Simulation summary

Task: estimate the r²SCAN result for rhombohedral Li4Ta3NbO12 (space group R3, #146).
Answer: hole Frohlich coupling 4.71, hole polaron binding 424 meV and mean longitudinal polar phonon 84 meV